Computed values

Within r²SCAN, BiRb2F7 in C2/c is found to have an energy spacing of the two uppermost valence bands of 0.00 eV.
ZnB9N in R-3m was studied in r²SCAN, where its energy spacing of the two uppermost valence bands equals 1.02 eV.
PtZnF6 in P-31c was studied in r²SCAN, where its energy spacing of the two uppermost valence bands equals 0.00 eV.
strontium metaniobate in C2/m was studied in r²SCAN, where its energy spacing of the two uppermost valence bands equals 0.03 eV.
Within r2SCAN+rVV10, C7H10N6O8S in P-1 is found to have an energy spacing of the two uppermost valence bands of 0.12 eV.
LuLiFr2I6 in Fm-3m was studied in r2SCAN+rVV10, where its energy spacing of the two uppermost valence bands equals 0.00 eV.
CuTb3GeSe7 in P63 was studied in r²SCAN, where its energy spacing of the two uppermost valence bands equals 0.00 eV.
C18H34N4O10U in P-1 was studied in r2SCAN+rVV10, where its energy spacing of the two uppermost valence bands equals 0.02 eV.
RbInCr2O8 in C2/m was studied in r²SCAN, where its energy spacing of the two uppermost valence bands equals 0.08 eV.
IrSnCuS4 in Imma was studied in r²SCAN, where its energy spacing of the two uppermost valence bands equals 0.11 eV.
C8H7BrO2 in P21 was studied in r2SCAN+rVV10, where its energy spacing of the two uppermost valence bands equals 0.00 eV.
Within r²SCAN, KHfO(AsO4) in C2/c is found to have an energy spacing of the two uppermost valence bands of 0.20 eV.
Within r2SCAN+rVV10, KBSe4 in C2/c is found to have an energy spacing of the two uppermost valence bands of 0.22 eV.
erbium gallium garnet (Ga5Er3O12) was studied in r²SCAN, where its energy spacing of the two uppermost valence bands equals 0.00 eV.
Ir2PdS4 in Pnma was studied in r²SCAN, where its energy spacing of the two uppermost valence bands equals 0.00 eV.
Within r²SCAN, PmAsO4 in I41/amd is found to have an energy spacing of the two uppermost valence bands of 0.00 eV.